Calculated properties

Crystal, Space group, Method, Theoretical band-gap energy [eV]
YHfAg, "P21/m, monoclinic", HSEsol, 0.00